According to r²SCAN+U, Ca2TiVO6 in C2/m has an elastic constant (C11) of 343 GPa, an elastic constant (C12) of 100 GPa, an elastic constant (C13) of 152 GPa, an elastic constant (C22) of 327 GPa, an elastic constant (C23) of 113 GPa and an elastic constant (C33) of 318 GPa.
At the DFT (r2SCAN) level, ScPdPtCu in I-4m2 shows an absorption of a small sphere in water (400 to 700 nm) of 13 μm²/μm³ and an absorption of a small sphere in water (700 to 1350 nm) of 4.0 μm²/μm³.
At the WC level, L12 TiCo₃ in #221 shows a density of states within about 0.2 eV of the Fermi level of 1.224 states/eV per atom, a mean Fermi velocity of 2.338 10⁵ m/s, a spin polarisation near the Fermi level of -59.94 % and a largest spin moment on one atom of 1.058 μB.
At the DFT (r2SCAN) level, MgHfTi in #63 shows a width of hyperbolic range of 0.00 eV and a mean interband ε2 from 800 to 2500 nm of 38.
According to r²SCAN+rVV10, an AgCd₂InS₄(110) slab in #121 (top layer AgInS₂, then Cd₂S₂, from the bulk band edges) has a surface electron affinity of 4.92 eV.
At the DFT (r2SCAN) level, Zn4SiS6 in Cc shows an electron density of states mass of 0.27 m_e, an effective density of conduction states at 300 K of 3.6e+18 per cm³, a distance to the next conduction band of 0.99 eV, a hole mass of 0.96 m_e, a hole density of states mass of 1.0 m_e and an effective density of valence states at 300 K of 2.5e+19 per cm³.
According to r²SCAN+rVV10, InGaI₃ in #14 has a bulk modulus of 14 GPa.
According to DFT (r2SCAN), Sc₂Ru₅B₄ in #55 has a unscreened plasma energy of free electrons of 2.18 eV, a least unscreened plasma energy over polarisations of 1.37 eV, a lowest plasmon of 23.12 eV, a sunlight absorbed by an opaque piece of 50 %, a daylight through a 10 nm film of 18 % and a width of hyperbolic range of 0.04 eV.
At the r²SCAN+U level, BaNiTeO6 in P312 (at 600 K) shows a lattice thermal conductivity (a) of 5.2 W/(m K), a lattice thermal conductivity (b) of 5.2 W/(m K) and a lattice thermal conductivity (c) of 2.5 W/(m K).
According to hybrid DFT (HSE06), SnGe₇Si₄ in #1 (ε_biax = +0.8% in the (001) plane) has a computed smallest direct gap of 0.773 eV.
At the r²SCAN+rVV10 level, Ba₄AuZn in #123 shows a nearest neighbours (Ba–Au) of 3.42 Å and a nearest neighbours (Ba–Zn) of 3.45 Å.
At the r²SCAN+rVV10 with HSE06 band edges level, a Ga monovacancy in ordered CuGa₀.₅Al₀.₅Te₂ in #82 (remark: further charges may be stable) shows a unpaired electrons (charge 0) of 1, a unpaired electrons (charge -2) of 1 and a unpaired electrons (charge -3) of 0.00.
According to r²SCAN+U, Ba7Cr(BO3)6 in P-1 has a rms displacement at 298 K (B, a) of 0.090 Å, a rms displacement at 298 K (B, b) of 0.090 Å, a rms displacement at 298 K (B, c) of 0.090 Å, a rms displacement at 298 K (O, a) of 0.108 Å, a rms displacement at 298 K (O, b) of 0.108 Å and a rms displacement at 298 K (O, c) of 0.107 Å.
According to DFT (r2SCAN), PrZr3F15 in R3m has a hole Frohlich coupling of 18.8 and a mean longitudinal polar phonon of 52 meV.
According to LAK, the (001) facet of SnO₂ (tin(IV) oxide) in #227 (4.5 Å thin film) (remark: doubtful: it includes the strain energy of another functional's geometry) has a surface energy of 1.06 J/m2.
According to DFT (r2SCAN), Ti₆RhAu in #200 has a mean Bader charge (Ti) of 0.84 e, a mean Bader charge (Rh) of -2.53 e and a mean Bader charge (Au) of -2.50 e.
At the r²SCAN+rVV10 level, BaPu₄S₈ in #12 shows a states at Fermi level with spin-orbit coupling of 0.81 per eV per atom.
At the DFT-PBEsol level, ordered Ta₁.₅Nb₀.₅VC₃ in #99 shows a lowest optical phonon at the zone centre (negative if imaginary) of 92.08 cm⁻¹.
According to DFT (r2SCAN), ordered Cd₀.₈Zn₀.₂O in #160 (T = 300 K) has a frequency below which heat is carried (50%) of 53 cm-1 and a frequency below which heat is carried (90%) of 126 cm-1.
At the DFT (r2SCAN) level, BaYSn₃ in #63 shows a reflectance (450 nm) of 48 %, a reflectance (550 nm) of 45 %, a reflectance (633 nm) of 44 % and a reflectance (650 nm) of 45 %.
According to hybrid DFT (HSE06), Pr₂PtO₄ in #64 (remark: 4f levels left out) has a computed band gap of 2.02 eV.
At the PBEsol+D3(BJ) level, Cs₂AlBr₅ in #123 shows a bulk modulus of 18 GPa.
According to r²SCAN shifted to the HSE06 gap + spin-orbit coupling, LaBiOTe₂ in #129 has a refractive index at long wavelengths of 5.61, an electronic permittivity of 31.4, a birefringence at long wavelengths of 2.969, a birefringence at 589 nm of 1.993 and an onset of direct absorption at 1 per μm of 0.45 eV.
According to HSE06 + spin-orbit coupling, Ge2Sb2S5 in P-3m1 has a undoped Seebeck coefficient (600 K) of -52 μV/K and a undoped Seebeck coefficient (900 K) of -63 μV/K.